We ran r²SCAN on orthorhombic V₄Mn₃Ga (Pmmm, no. 47) and found that its ε_2^inter(3 eV) is 21 and its ε_2^inter(5 eV) is 8.7. We ran r²SCAN on CuSbSe (P213) and found that its colour parameter L* is 76, its CIE a* is 3, its CIELAB b* (+ yellow, − blue) is -6 and its C*_ab is 7. When orthorhombic NbMoCu₂Al₄ (C222, no. 21) is calculated with LDA (remark: doubtful: it includes the strain energy of another functional's geometry), the formation energy from the elements is -0.17 eV atom⁻¹. When holes in perovskite BaZrS3 (Pnma) is calculated with r2SCAN with spin–orbit coupling (remark: The undoped crystal's own electrons and holes change the coefficient by 10 μV/K or more up to 10¹⁸ per cm³ at 900 K, and the second set's often at heavier doping and lower temperature too. Those values hang on the gap, and on giving electrons and holes the same relaxation time. r2SCAN usually makes a gap too narrow. HSE06 gives these bands a gap of 1.75 eV), the S (600 K, doping 1e+18 cm⁻³) is 762 μV K⁻¹, the S (600 K, doping 1e+19 cm⁻³) is 564 μV K⁻¹, the S (600 K, doping 1e+20 cm⁻³) is 368 μV K⁻¹ and the S (600 K, doping 1e+21 cm⁻³) is 182 μV K⁻¹. When monoclinic EuYF₅ (C2/c, no. 15) is calculated with r²SCAN, the F 2p electron count per atom (filled states) is 5.6 and the DOS-weighted average of E − E_VBM over occupied F 2p states is -7.86 eV. When rhombohedral Li₂Lu₂Pd₂SnSi (R3m, no. 160) is calculated with PBEsol (remark: without LO-TO splitting), the highest Γ-point phonon frequency is 400 cm^-1. When orthorhombic Mo₂BC (Cmcm, no. 63) is calculated with BLYP, the V/N is 10.8 Å³ per atom. We ran r²SCAN on cubic HfPd₂Zn (Fm3̄m, no. 225) (remark: metallic, and in good metals electrons carry most of the heat) and found that its Pugh ratio (K/G) is 4.86, its longitudinal wave speed c_L is 4.21 km/s, its transverse speed of sound is 1.69 km/s, its mean sound velocity v_m is 1.92 km/s, its Debye temperature T_D is 226 K and its glass limit of κ_lat is 0.67 W m⁻¹ K⁻¹. We ran HSE06 on a H-on-O substitution in γ-Mg₂GeO₄ (substitution level 1/32) and found that its a is 8.272 angstrom, its mean separation between the doped site and its nearest neighbour (NN) is 1.912 angstrom and its atomic volume change ΔΩ/Ω_0 is 0.893 %. When LiTlPbCl4 (P21/m) is calculated with r2SCAN+rVV10, the first-neighbor distance r(Li–Cl) is 2.29 angstrom, the first-neighbor distance r(Pb–Cl) is 2.90 angstrom and the first-neighbor distance r(Tl–Cl) is 3.09 angstrom. When trigonal CsAu₃Se₂ (P3̄m1, no. 164) is calculated with r2SCAN+rVV10, the single-axis rms displacement u_rms (Cs, 298 K) is 0.192 angstrom, the single-axis rms displacement u_rms (Au, 298 K) is 0.183 angstrom and the single-axis rms displacement u_rms (Se, 298 K) is 0.178 angstrom. When tetragonal MgIn₂S₄ (P4₁22, no. 91) is calculated with r²SCAN, the average Bader volume per Mg atom is 5.7 Å^3, the average Bader volume per In atom is 17.2 Å^3 and the average Bader volume per S atom is 29.0 Å^3.